First-principles data

HSE06 gives Ga2PtPdCa (I-4m2) a computed VBM–CBM gap of 0.00 eV.